Within the RPA on the volume (on r2SCAN's orbitals), Mg2O(OH)2 [P-3m1] is found to have a RPA equilibrium volume of 8.53 Å³/atom.
Within r²SCAN, Sc7In3 [Immm] is found to have a Bader partial charge averaged over Sc sites of 1.07 e and a Bader partial charge averaged over In sites of -2.39 e.
AgSnBr3 [P21/m] was studied in r2SCAN with spin–orbit coupling, where its spin-splitting energy ΔE (VB) equals 0.00 meV, its spin-splitting coefficient αVB equals 0.00 eV Å, its conduction-band spin splitting Δc equals 0.00 meV and its conduction-band spin-splitting constant α equals 0.00 eV Å.
CsHfSe2F [P2_1/m] was studied in r2SCAN+rVV10 shifted to the HSE06 gap, where its theoretical absorption edge offset above Eg equals 0.27 eV, its direct absorption onset at α = 10 μm⁻¹ equals 2.59 eV, its direct-transition absorption coefficient α(589 nm) equals 0.00 per μm and its limiting efficiency of a 0.5-micrometre-thick solar cell based on the direct absorption spectrum equals 11.8 %.
Within r2SCAN+rVV10 and r2SCAN, K3MoO(SH)S3 [Pmn21] is found to have a single-crystal elastic constant C44 of 10.5 GPa, a single-crystal elastic constant C55 of 13.4 GPa and a single-crystal elastic constant C66 of 11.5 GPa.
Al3Ni2 [Immm] (+2% biaxial strain in the (100) plane) was studied in r2SCAN+rVV10, where its average volume per atom equals 13.2 Å³/atom.
Within r²SCAN, LiThPt2Ga2 [P-3m1] is found to have a NN Pt–Ga separation of 2.54 Å, a NN Li–Ga separation of 2.73 Å and a NN Th–Pt separation of 3.10 Å.
Within HSE, CaNiCuSi [P-6m2] is found to have a theoretical band gap of 0.00 eV.